Simulation summary

LiHfPdGa [F$\bar{4}$3m] by PET-OMAD-S+D3(BJ) (machine-learned potential) -> incompressibility 134 GPa
Sn3HgS4 [Cmmm] by PET-OMat-S (machine-learned potential) -> incompressibility 55 GPa
MnAl$_{2}$CrN$_{4}$ [I$\bar{4}$] by DFT-r2SCAN -> incompressibility 189 GPa
Mg$_{3}$Ru$_{2}$IrSn$_{3}$ [P$\bar{6}$2m] by DFT-r2SCAN -> incompressibility 123 GPa